{"formula": "copper magnesium tin selenide (Cu₂MgSnSe₄)", "sg": "P4̄2m", "xc": "r2SCAN", "remark": "without LO-TO splitting", "ω_max(Γ) [cm-1]": 305}
{"formula": "ordered Hf₀.₅Zr₀.₃₇₅Ti₀.₁₂₅", "sg": "Pmn2₁", "xc": "PBEsol", "remark": "without LO-TO splitting", "ω_max(Γ) [cm-1]": 211}
{"formula": "Cd₆S₅Te", "sg": "Cm", "xc": "PBEsol", "remark": "without LO-TO splitting", "ω_max(Γ) [cm-1]": 291}
{"formula": "RbY₂TlSe₄", "sg": "P6̄m2", "xc": "PBEsol", "remark": "without LO-TO splitting", "ω_max(Γ) [cm-1]": 226}
{"formula": "ordered W₀.₃₇₅Mo₀.₆₂₅", "sg": "P4/mmm", "case": "in the W₃Cr₅ lattice", "xc": "PBEsol", "remark": "without LO-TO splitting", "ω_max(Γ) [cm-1]": 321}
{"formula": "Al₂SnTe", "sg": "I4̄2d", "xc": "HSEsol", "remark": "without LO-TO splitting", "ω_max(Γ) [cm-1]": 350}
{"formula": "TaV5O12", "sg": "C2/m", "xc": "PET-OMat-S (machine-learned potential)", "remark": "without LO-TO splitting", "ω_max(Γ) [cm-1]": 820}
{"formula": "Si5GeSn4", "sg": "I-4m2", "case": "at 2 GPa", "xc": "PET-OMat-S (machine-learned potential)", "remark": "without LO-TO splitting", "ω_max(Γ) [cm-1]": 361}
{"formula": "SrNiZnAl₂", "sg": "I4mm", "xc": "r2SCAN", "remark": "without LO-TO splitting", "ω_max(Γ) [cm-1]": 289}
{"formula": "YNi₂Ga₄", "sg": "I4/mmm", "xc": "SevenNet-l3i5 (machine-learned potential)", "remark": "without LO-TO splitting", "ω_max(Γ) [cm-1]": 245}
{"formula": "CsSnF3", "sg": "R3c", "xc": "r2SCAN", "remark": "without LO-TO splitting", "ω_max(Γ) [cm-1]": 479}
{"formula": "ScAgF₄", "sg": "P4/mmm", "xc": "r2SCAN", "remark": "without LO-TO splitting", "ω_max(Γ) [cm-1]": 465}
{"formula": "LaIr₃Ge₂", "sg": "P6/mmm", "xc": "r2SCAN", "remark": "has imaginary modes; without LO-TO splitting", "ω_max(Γ) [cm-1]": 266}
{"formula": "CuSiAsS", "sg": "R3m", "xc": "r2SCAN", "remark": "without LO-TO splitting", "ω_max(Γ) [cm-1]": 561}
{"formula": "ordered Sn₀.₅Ge₀.₅P₀.₂₅As₀.₇₅", "sg": "C2", "xc": "PBEsol", "remark": "without LO-TO splitting", "ω_max(Γ) [cm-1]": 332}
{"formula": "LiSeO3F", "sg": "C2/m", "xc": "r2SCAN+D3(BJ)", "remark": "without LO-TO splitting", "ω_max(Γ) [cm-1]": 1012}